hexagonal Ta2TiN3 [P-6] by revPBE → unit cell volume 68.12 Å³, number of formula units Z 1, volume per atom 11.35 Å³
FeCo2Ga3 [P4/mmm] by DFT (PBEsol) → volume of the conventional unit cell (Z = 1) 68.86 Å³, volume per atom 11.48 Å³
orthorhombic CaPb2F6 [Immm] by AM05 → cell volume 283.3 Å³, number of atoms in the cell 18
trigonal V6Pb2O [P-3m1] by PET-MAD-S 1.6 (machine-learned potential) → volume of the conventional unit cell 131.4 Å³, number of formula units Z 1
hexagonal RhBe3 [P63/mmc] by r2SCAN meta-GGA → unit cell volume 74.72 Å³, number of formula units Z 2, volume per atom 9.340 Å³
hexagonal Ba2Hf2Se3Te3 [P-6m2] by MACE-MPA-0 (machine-learned potential) → unit cell volume 324.4 Å³, number of formula units Z 1
rhombohedral HfV4CN4 [R3m] by MACE-MPA-0 (machine-learned potential) → conventional cell volume (hexagonal axes, Z = 3) 282.3 Å³
tetragonal Fr2MnBr5 [I4mm] by r2SCAN+U+rVV10 → cell volume V (Z = 2) 620.6 Å³
cubic Ti4CN3 [Pm-3m] by BLYP → cell volume V 80.43 Å³, number of atoms in the cell 8
tetragonal Fe4Pd7Cu17 [P4/mmm] by DFT (PBE) → unit cell volume 361.8 Å³, number of atoms in the cell 28
cubic Co3Mn [Pm-3m] by MEAM (force field) → unit cell volume (Z = 1) 44.66 Å³
monoclinic LiYI4 [P2/m] by r2SCAN+D3(BJ) → volume of the conventional unit cell 222.2 Å³, number of atoms in the cell 6
Cs3KPb4 [P-4n2] by r2SCAN meta-GGA → unit cell volume 829.1 Å³, number of formula units Z 2, volume per atom 51.82 Å³
trigonal TlAgNpBr6 [P-31c] by r2SCAN+U → conventional cell volume 660.4 Å³, number of formula units Z 2
trigonal AgScP2S6 [P-31c] by r2SCAN+rVV10 → cell volume V 424.8 Å³, number of formula units Z 2
Na2RbRhCl6 [R3] by DFT (PBEsol) → cell volume V (hexagonal axes, 30 atoms) 802.6 Å³
rhombohedral AgCN [R3m] by r2SCAN+rVV10 → conventional cell volume (hexagonal axes) 150.7 Å³, number of formula units Z 3
orthorhombic PtSi [Pnma] by DFT (PBE) → cell volume 123.4 Å³, number of atoms in the cell 8
hexagonal HfTiWC [P-6m2] by r2SCAN meta-GGA → unit cell volume (8 atoms) 120.9 Å³, volume per atom 15.11 Å³
tetragonal NbAl4 [I4/m] by DFT (PBEsol) → unit-cell volume (Z = 2) 160.0 Å³
orthorhombic BaSrMg5Ag5 [Pmmm] by WC → cell volume 282.9 Å³, number of formula units Z 1
orthorhombic Fe4Co3Pt [Cmmm] by DFT (PBEsol) → volume of the conventional unit cell 186.6 Å³, number of formula units Z 2
monoclinic Ag8Mg3Ga4IrF28 [Pm] by r2SCAN meta-GGA → unit cell volume (Z = 1) 573.8 Å³
cubic LiAgS [F-43m] by DFT (PBEsol) → volume of the conventional unit cell (Z = 4) 205.0 Å³